Computed values

## Zr3Te4S2 (P3m1)
r²SCAN+rVV10 results
unscreened plasma energy of free electrons: 1.55 eV
least unscreened plasma energy over polarisations: 0.11 eV
lowest plasmon: 17.87 eV
plasmonic quality −ε1/ε2 at 633 nm: 0.08
sunlight absorbed by an opaque piece: 60 %
daylight through a 10 nm film: 49 %

## orthorhombic Zr2Ir5Al (No. 55)
DFT-r2SCAN results
unscreened plasma energy of free electrons: 2.85 eV
least unscreened plasma energy over polarisations: 2.48 eV
lowest plasmon: 14.80 eV
sunlight absorbed by an opaque piece: 45 %
daylight through a 10 nm film: 17 %
width of hyperbolic range: 0.00 eV

## monoclinic Ca2Zn2Ga3 (No. 12)
DFT-r2SCAN results
unscreened plasma energy of free electrons: 4.77 eV
least unscreened plasma energy over polarisations: 4.20 eV
lowest plasmon: 12.66 eV
plasmonic quality −ε1/ε2 at 633 nm: 0.22
sunlight absorbed by an opaque piece: 36 %
daylight through a 10 nm film: 20 %

## LaSn2S4 (Cmcm)
r²SCAN+rVV10 results
unscreened plasma energy of free electrons: 2.45 eV
least unscreened plasma energy over polarisations: 1.88 eV
lowest plasmon: 0.99 eV
width of clear window above plasmon: 0.00 eV
sunlight absorbed by an opaque piece: 67 %
daylight through a 10 nm film: 40 %

## tetragonal Ca2Ga5Al3 (No. 115)
DFT-r2SCAN results
unscreened plasma energy of free electrons: 4.76 eV
least unscreened plasma energy over polarisations: 2.30 eV
lowest plasmon: 13.43 eV
sunlight absorbed by an opaque piece: 37 %
daylight through a 10 nm film: 13 %
width of hyperbolic range: 0.32 eV

## AcReH9 (P63/mmc)
DFT-r2SCAN results
unscreened plasma energy of free electrons: 2.00 eV
least unscreened plasma energy over polarisations: 0.74 eV
lowest plasmon: 1.53 eV
interband onset: 0.52 eV
width of clear window above plasmon: 1.82 eV
sunlight absorbed by an opaque piece: 73 %

## hexagonal Ir2B3 (No. 194)
DFT-r2SCAN results
unscreened plasma energy of free electrons: 4.69 eV
least unscreened plasma energy over polarisations: 2.13 eV
plasmonic quality −ε1/ε2 at 633 nm: 0.02
sunlight absorbed by an opaque piece: 42 %
width of hyperbolic range: 0.00 eV

## orthorhombic Sc3Pt4Si4 (No. 71)
DFT-r2SCAN results
unscreened plasma energy of free electrons: 3.09 eV
least unscreened plasma energy over polarisations: 2.27 eV
lowest plasmon: 18.56 eV
sunlight absorbed by an opaque piece: 53 %
daylight through a 10 nm film: 23 %
width of hyperbolic range: 0.00 eV

## tetragonal LaIr2GaSn (No. 129)
DFT-r2SCAN results
unscreened plasma energy of free electrons: 3.71 eV
least unscreened plasma energy over polarisations: 3.09 eV
lowest plasmon: 14.03 eV
sunlight absorbed by an opaque piece: 45 %
daylight through a 10 nm film: 24 %
width of hyperbolic range: 0.00 eV

## tetragonal SrPt3As (No. 107)
DFT-r2SCAN results
unscreened plasma energy of free electrons: 3.51 eV
least unscreened plasma energy over polarisations: 3.29 eV
lowest plasmon: 10.04 eV
plasmonic quality −ε1/ε2 at 633 nm: 0.07
sunlight absorbed by an opaque piece: 44 %
daylight through a 10 nm film: 28 %

## orthorhombic Sr3Ag3In8 (No. 71)
DFT-r2SCAN results
unscreened plasma energy of free electrons: 3.82 eV
least unscreened plasma energy over polarisations: 3.34 eV
lowest plasmon: 10.71 eV
plasmonic quality −ε1/ε2 at 633 nm: 0.18
sunlight absorbed by an opaque piece: 37 %
daylight through a 10 nm film: 19 %

## tetragonal Ca2MgAu3Ge4 (No. 115)
DFT-r2SCAN results
unscreened plasma energy of free electrons: 4.26 eV
least unscreened plasma energy over polarisations: 3.26 eV
lowest plasmon: 13.99 eV
sunlight absorbed by an opaque piece: 42 %
daylight through a 10 nm film: 32 %
width of hyperbolic range: 0.00 eV

## rhombohedral Zr3NbC2N2 (No. 166)
DFT-r2SCAN results
unscreened plasma energy of free electrons: 6.21 eV
least unscreened plasma energy over polarisations: 5.72 eV
lowest plasmon: 2.35 eV
width of clear window above plasmon: 0.00 eV
plasmonic quality −ε1/ε2 at 633 nm: 1.8
sunlight absorbed by an opaque piece: 33 %

## monoclinic Ti3Ni7P4 (No. 12)
DFT-r2SCAN results
unscreened plasma energy of free electrons: 2.08 eV
least unscreened plasma energy over polarisations: 1.78 eV
lowest plasmon: 20.66 eV
sunlight absorbed by an opaque piece: 45 %
daylight through a 10 nm film: 21 %
width of hyperbolic range: 0.00 eV

## Hf3PN6 (Cmc21)
DFT-r2SCAN results
unscreened plasma energy of free electrons: 2.58 eV
least unscreened plasma energy over polarisations: 0.43 eV
lowest plasmon: 14.35 eV
sunlight absorbed by an opaque piece: 71 %
daylight through a 10 nm film: 81 %
width of hyperbolic range: 1.27 eV

## hexagonal ThBeSn (No. 194)
DFT-r2SCAN results
unscreened plasma energy of free electrons: 2.83 eV
least unscreened plasma energy over polarisations: 2.71 eV
lowest plasmon: 14.59 eV
sunlight absorbed by an opaque piece: 47 %
daylight through a 10 nm film: 29 %
width of hyperbolic range: 0.00 eV

## tetragonal YPt2Cu (No. 123)
DFT-r2SCAN results
unscreened plasma energy of free electrons: 3.87 eV
least unscreened plasma energy over polarisations: 3.73 eV
lowest plasmon: 13.93 eV
interband onset: 0.32 eV
plasmonic quality −ε1/ε2 at 633 nm: 0.06
sunlight absorbed by an opaque piece: 42 %

## LaIrGe2 (Cmcm)
DFT-r2SCAN results
unscreened plasma energy of free electrons: 4.58 eV
least unscreened plasma energy over polarisations: 2.40 eV
lowest plasmon: 15.41 eV
sunlight absorbed by an opaque piece: 46 %
daylight through a 10 nm film: 34 %
width of hyperbolic range: 0.00 eV

## YbCu2 (P63/mmc)
DFT-r2SCAN results
unscreened plasma energy of free electrons: 2.74 eV
least unscreened plasma energy over polarisations: 2.57 eV
lowest plasmon: 10.60 eV
plasmonic quality −ε1/ε2 at 633 nm: 0.74
sunlight absorbed by an opaque piece: 32 %
daylight through a 10 nm film: 31 %

## cubic CaPt4Sn (No. 216)
DFT-r2SCAN results
unscreened plasma energy of free electrons: 3.61 eV
lowest plasmon: 12.34 eV
sunlight absorbed by an opaque piece: 39 %
daylight through a 10 nm film: 14 %
mean interband ε2 from 800 to 2500 nm: 38

## Ba3Au2In4 (C2/m)
DFT-r2SCAN results
unscreened plasma energy of free electrons: 2.67 eV
least unscreened plasma energy over polarisations: 2.02 eV
lowest plasmon: 10.11 eV
plasmonic quality −ε1/ε2 at 633 nm: 0.13
sunlight absorbed by an opaque piece: 45 %
daylight through a 10 nm film: 29 %

## VAu3 (P4/mmm)
DFT-r2SCAN results
unscreened plasma energy of free electrons: 4.76 eV
least unscreened plasma energy over polarisations: 4.05 eV
lowest plasmon: 10.88 eV
plasmonic quality −ε1/ε2 at 633 nm: 0.17
sunlight absorbed by an opaque piece: 38 %
daylight through a 10 nm film: 20 %

## hexagonal CaFeAl9 (No. 194)
DFT-r2SCAN results
unscreened plasma energy of free electrons: 4.11 eV
least unscreened plasma energy over polarisations: 4.06 eV
lowest plasmon: 15.46 eV
plasmonic quality −ε1/ε2 at 633 nm: 0.12
sunlight absorbed by an opaque piece: 35 %
daylight through a 10 nm film: 13 %

## Rh3Si2 (P-3m1)
DFT-r2SCAN results
unscreened plasma energy of free electrons: 5.44 eV
least unscreened plasma energy over polarisations: 4.79 eV
lowest plasmon: 21.66 eV
sunlight absorbed by an opaque piece: 45 %
daylight through a 10 nm film: 28 %
width of hyperbolic range: 0.00 eV